Simulation summary

Mn4O5(OH)3 [P1]
functional: r2SCAN+U
energy of formation: -1.70 eV/atom

FrK4Cl5 [Immm]
functional: r2SCAN+rVV10
energy of formation: -2.25 eV/atom

Y2AuAl8 [P4/mmm]
functional: r²SCAN
energy of formation: -0.39 eV/atom

Na4HgP2 [R-3m]
functional: DFT-LDA
remark: doubtful: it includes the strain energy of another functional's geometry
energy of formation: -0.36 eV/atom

double perovskite Gd2ZnTiO6
functional: r²SCAN
energy of formation: -3.24 eV/atom

AlYGaSn [Pmmm]
functional: r²SCAN
energy of formation: -0.45 eV/atom

SrHf0.375Zr0.625O3 [I4/mcm], statistically disordered mixed crystal
functional: r²SCAN
remark: The cell didn't keep the structure that is given, since the atoms of one kind of site moved 0.36 Å together, so its values are those of a distorted form
energy of formation: -3.61 eV/atom

Pb2MnO4 [P-421c]
functional: HSEsol
energy of formation: -1.41 eV/atom

Ca4NPTe [Cmcm]
functional: PET-OMat-S (machine-learned potential)
energy of formation: -1.23 eV/atom

Y5Sb4Se [Immm]
functional: r2SCAN+rVV10
energy of formation: -1.55 eV/atom

Li4PaNp3S8 [R-3m]
functional: r²SCAN
energy of formation: -1.84 eV/atom

Zn3Ge3P3Sb2As [Cm]
functional: GGA-PBEsol
energy of formation: -0.09 eV/atom

lithium tetrathioantimonate (Li3SbS4) [I-42m]
functional: BLYP
energy of formation: -0.95 eV/atom

BaGa2Te4 [P4/nbm]
functional: r2SCAN+rVV10
energy of formation: -0.93 eV/atom

SrLa3Rh4O12 [Pm]
functional: r²SCAN
energy of formation: -2.26 eV/atom

ZrAg3Si [I4mm]
functional: r²SCAN
energy of formation: -0.05 eV/atom